Calculated properties

Formula & Space group & Method & Heat capacity at constant pressure at 300 K by a learned potential [J/(mol K)] \\
\hline
calcium holmium carbide CaHo$_3$C & Pm$\bar{3}$m, no. 221 & PET-OMat, quasi-harmonic to first order, at constant pressure (on a structure that the potential relaxed and DFT didn't) & 123.5 \\
Ni3MnO4 & R-3m & a learned potential, quasi-harmonic to first order, at constant pressure, on a structure that the potential relaxed and DFT didn't & 166.4 \\
Li3DyS3 & Pm & a learned potential, quasi-harmonic to first order, at constant pressure, without any electrons' part, on a structure that the potential relaxed and DFT didn't & 154.7 \\
potassium palladium phosphide KPd$_5$P$_3$ & Cmcm, no. 63 & a learned potential, quasi-harmonic to first order, at constant pressure, on a structure that the potential relaxed and DFT didn't & 214.2 \\
intermetallic CaCdSn & P$\bar{6}$2m, no. 189 & PET-OMAD, quasi-harmonic to first order, at constant pressure, on a structure that the potential relaxed and DFT didn't & 75.0 \\
intermetallic PrMgAu$_2$ & P6$_3$/mmc, no. 194 & a learned potential, quasi-harmonic to first order, at constant pressure, on a structure that the potential relaxed and DFT didn't & 98.8 \\
AlNiSi$_2$P$_4$ & I$\bar{4}$2m, no. 121 & a learned potential, quasi-harmonic to first order, at constant pressure, on a structure that the potential relaxed and DFT didn't & 164.0 \\
intermetallic CeMgRh$_2$ & Fm$\bar{3}$m, no. 225 & a learned potential, quasi-harmonic to first order, at constant pressure, on a structure that the potential relaxed and DFT didn't & 97.2 \\
lithium niobium telluride LiNbTe$_2$ & P6$_3$/mmc, no. 194 & PET-OMAD, quasi-harmonic to first order, at constant pressure (on a structure that the potential relaxed and DFT didn't) & 94.4 \\
Ca2LaAlO5 & P4mm & PET-MAD, quasi-harmonic to first order, at constant pressure (on a structure that the potential relaxed and DFT didn't) & 183.6 \\
BeB$_2$C$_2$ & Pmc2$_1$, no. 26 & a learned potential, quasi-harmonic to first order, at constant pressure, on a structure that the potential relaxed and DFT didn't & 56.0 \\
intermetallic SrNdBi$_6$ & Fm$\bar{3}$m, no. 225 & PET-OMat, quasi-harmonic to first order, at constant pressure (on a structure that the potential relaxed and DFT didn't) & 218.4 \\
scandium niobium gallium silicide ScNb$_4$GaSi$_3$ & P$\bar{1}$, no. 2 & a learned potential, quasi-harmonic to first order, at constant pressure, on a structure that the potential relaxed and DFT didn't & 199.8 \\
V$_3$Zn$_2$IO$_{12}$ & P2$_1$, no. 4 & a learned potential, quasi-harmonic to first order, at constant pressure, on a structure that the potential relaxed and DFT didn't & 337 \\
Cs$_2$AsF$_5$ & I4mm, no. 107 & a learned potential, quasi-harmonic to first order, at constant pressure, on a structure that the potential relaxed and DFT didn't & 192.8 \\
2H-CuInO2 & P63/mmc & PET-MAD, quasi-harmonic to first order, at constant pressure (on a structure that the potential relaxed and DFT didn't) & 81.2 \\